DFT results

Task: estimate the DFT-LDA result for As2BIn [P-4m2].
Answer: unit cell volume 77.93 Å³ and number of atoms in the cell 4

Q: What does r²SCAN+rVV10 give for BaBr4Ge [P21]?
A: The conventional cell volume (Z = 2) is 386.2 Å³.

Task: estimate the PBE+U result for FeGe2O6V [C2/c].
Answer: cell volume 479.2 Å³ and number of formula units Z 4

Q: What does PET-OMAD-S (machine-learned potential) give for Ga2PN [P-4m2]?
A: The unit cell volume (Z = 1) is 61.41 Å³.

Task: estimate the r²SCAN+rVV10 result for Ga3N5Sr3 [P-1].
Answer: cell volume V 333.5 Å³ and number of atoms in the cell 22

Task: estimate the r²SCAN+D3(BJ) result for VSnIrS6 [Cm].
Answer: unit-cell volume 350.4 Å³ and number of formula units Z 2

Q: What does r²SCAN+U give for Co3Sb2O6 [I-43m]?
A: The conventional cell volume (44 atoms) is 750.6 Å³ and the volume per atom is 17.06 Å³.

Task: estimate the TM result for AlB2LaO6 [R-3].
Answer: unit cell volume (hexagonal axes, 30 atoms) 315.2 Å³